First-principles data

DFT-HSE06 predicts that Al [Pm3̄n, no. 223] has a conventional cell volume (8 atoms) of 134.0 Å³ and a volume per atom of 16.75 Å³.

DFT-PBEsol predicts that the cesium gold copper oxide Cs₆AuCuO₂ [P6̄m2, no. 187] has a conventional cell volume (10 atoms) of 366.2 Å³ and a volume per atom of 36.62 Å³.

DFT-PBEsol predicts that the tantalum arsenide TaAs [I4₁md, no. 109] has a conventional cell volume of 136.7 Å³, a number of formula units Z of 4 and a volume per atom of 17.08 Å³.

PET-MAD-S 1.6 (machine-learned potential) predicts that ordered Hf₀.₂₅Ti₀.₇₅O₂ [C222, no. 21] has a conventional cell volume (24 atoms) of 288.6 Å³ and a volume per atom of 12.03 Å³.

DFT-r2SCAN gives the calcium palladium arsenide CaPdAs [Pnma, no. 62] a conventional cell volume (12 atoms) of 236.3 Å³.

DFT-r2SCAN gives Au₄Cd intermetallic [I4/m, no. 87] a conventional cell volume of 179.4 Å³ and a number of formula units Z of 2.

DFT-PBEsol predicts that SrZnO2 [R-3m] has a conventional cell volume (hexagonal axes) of 221.1 Å³ and a number of formula units Z of 3.

DFT-r2SCAN predicts that Sr2CoCuP2 [P-6m2] has a conventional cell volume (Z = 1) of 121.9 Å³.

MACE-MPA-0+D3(BJ) (machine-learned potential) predicts that the cesium lead selenide Cs₂PbSe₃ [C2/m, no. 12] has a conventional cell volume (Z = 4) of 958.9 Å³ and a volume per atom of 39.95 Å³.

AM05 predicts that the potassium aluminum selenide KAlSe₂ [C2/c, no. 15] has a conventional cell volume (16 atoms) of 494.3 Å³ and a volume per atom of 30.89 Å³.

DFT-PBE predicts that VRhAl intermetallic [P6̄2m, no. 189] has a conventional cell volume of 127.0 Å³ and a number of formula units Z of 3.

DFT-r2SCAN predicts that the neodymium molybdenum sulfide NdMo₆S₈ [R3̄, no. 148] has a conventional cell volume (hexagonal axes) of 835.6 Å³, a number of formula units Z of 3 and a volume per atom of 18.57 Å³.

MACE-MPA-0 (machine-learned potential) predicts that NbSiC₂ [P3m1, no. 156] has a conventional cell volume of 98.50 Å³, a number of atoms in the cell of 8 and a volume per atom of 12.31 Å³.

DFT-r2SCAN gives the francium scandium silver chloride Fr₂ScAgCl₆ [Fm3̄m, no. 225] a conventional cell volume (Z = 4) of 1169 Å³.

DFT-r2SCAN gives MnCo4Al3 [Pmmm] a conventional cell volume (8 atoms) of 92.00 Å³.

DFT-r2SCAN gives CaMgAl₄ intermetallic [F4̄3m, no. 216] a conventional cell volume of 478.1 Å³ and a number of formula units Z of 4.